tetragonal HgAuCs2Cl (P4/nmm, no. 129); r2SCAN+rVV10; electrons per atom (filled shells, Cl 3p) 5.8; band centre from the valence band top (filled shells, Cl 3p) -4.17 eV